Calculated properties

r2SCAN shifted to the HSE06 gap gives Na2LuMoO4(PO4) in Ibca a refractive index at long wavelengths of 1.75, an electronic permittivity of 3.06, a refractive index at 589 nm of 1.78, a birefringence at long wavelengths of 0.043, a birefringence at 589 nm of 0.044 and a Abbe number of 40.

r2SCAN+U+rVV10 shifted to the HSE06 gap gives Cl9 Hg1 K3 Mn2 in P-3m1 a refractive index at long wavelengths of 1.81, an electronic permittivity of 3.27, a refractive index at 589 nm of 1.87, a birefringence at long wavelengths of 0.005, a birefringence at 589 nm of 0.015 and a Abbe number of 16.

r2SCAN shifted to the HSE06 gap predicts that Au2 O2 Sr1 in I4₁/amd has a refractive index at long wavelengths of 2.49, an electronic permittivity of 6.21, a refractive index at 589 nm of 2.74, a birefringence at long wavelengths of 0.040, a birefringence at 589 nm of 0.134 and an onset of direct absorption at 1 per μm of 2.26 eV.

r2SCAN+rVV10 shifted to the HSE06 gap gives C₁₂H₁₂CuN₄O₄ in C2/c a refractive index at long wavelengths of 1.75, an electronic permittivity of 3.07, a refractive index at 589 nm of 1.80, a birefringence at long wavelengths of 0.131, a birefringence at 589 nm of 0.140 and a Abbe number of 21.

r2SCAN+rVV10 shifted to the HSE06 gap gives Cl4 Fr2 O2 Pu1 in C2/m a refractive index at long wavelengths of 1.77, an electronic permittivity of 3.13, a refractive index at 589 nm of 1.81, a birefringence at long wavelengths of 0.016, a birefringence at 589 nm of 0.034 and a Abbe number of 20.

r2SCAN+rVV10 shifted to the HSE06 gap gives C₁₀H₇F₃N₂O₂S in P-1 a refractive index at long wavelengths of 1.82, an electronic permittivity of 3.30, a refractive index at 589 nm of 1.89, a birefringence at long wavelengths of 0.503, a birefringence at 589 nm of 0.614 and a Abbe number of 13.

r2SCAN shifted to the HSE06 gap gives Cl1 Cu1 O2 Pb1 in Cmcm a refractive index at long wavelengths of 2.45, an electronic permittivity of 6.01, a refractive index at 589 nm of 3.02, a birefringence at long wavelengths of 0.619, a birefringence at 589 nm of 1.301 and an onset of direct absorption at 1 per μm of 2.03 eV.

r2SCAN+rVV10 shifted to the HSE06 gap predicts that Cl4 Cs3 In1 in Cmcm has a refractive index at long wavelengths of 1.83, an electronic permittivity of 3.34, a refractive index at 589 nm of 1.88, a birefringence at long wavelengths of 0.034, a birefringence at 589 nm of 0.039 and a Abbe number of 21.

r2SCAN shifted to the HSE06 gap predicts that Sr5Ti2N6 in C2/c has a refractive index at long wavelengths of 2.29, an electronic permittivity of 5.23, a refractive index at 589 nm of 2.43, a birefringence at long wavelengths of 0.038, a birefringence at 589 nm of 0.044 and an onset of direct absorption at 1 per μm of 2.91 eV.

r2SCAN+rVV10 shifted to the HSE06 gap predicts that C15H20O3 in P-1 has a refractive index at long wavelengths of 1.70, an electronic permittivity of 2.88, a refractive index at 589 nm of 1.72, a birefringence at long wavelengths of 0.163, a birefringence at 589 nm of 0.184 and a Abbe number of 35.

r2SCAN+rVV10 shifted to the HSE06 gap predicts that ordered Mg₀.₂Cd₀.₈S in R3m has a refractive index at long wavelengths of 2.23, an electronic permittivity of 4.96, a refractive index at 589 nm of 2.37, a birefringence at long wavelengths of 0.003, a birefringence at 589 nm of 0.011 and an onset of direct absorption at 1 per μm of 2.42 eV.

r2SCAN shifted to the HSE06 gap predicts that Li3 Pa1 S8 Y3 in R-3m has a refractive index at long wavelengths of 2.29, an electronic permittivity of 5.23, a refractive index at 589 nm of 2.29, a birefringence at long wavelengths of 0.149, a birefringence at 589 nm of 0.114 and an onset of direct absorption at 1 per μm of 1.56 eV.